First-principles data

With r2SCAN, we obtain for trigonal RaInO$_6$I in P312, No. 149 (in the RaAlO$_6$I lattice) a lowest zone-center optical phonon frequency (negative if imaginary) of 51.33 cm-1, an orientationally averaged electronic relative permittivity ε$_r$,∞ of 3.223, a n$_{avg}$ (long-wavelength limit, mean over directions) of 1.795 and a birefringence (n$_e$ − n$_o$) of -0.019. With mBEEF, we obtain for trigonal Pt$_3$Au$_2$ in P$\bar{3}$m1, No. 164 a computed band-gap energy of 0.00 eV. With r2SCAN, we obtain for tetragonal CaFeRuSi$_2$ in I$\bar{4}$m2, No. 119 an average Bader volume per Ca atom of 12.6 Å^3, an average Bader volume per Fe atom of 13.4 Å^3, an average Bader volume per Ru atom of 20.3 Å^3 and an average Bader volume per Si atom of 17.5 Å^3. With r2SCAN, we obtain for Y6SbP3S2 in C2/m a magnitude of the S quadrupole coupling constant of 1.09 MHz and a highest zero-field quadrupole resonance frequency of the S nuclei of 0.558 MHz.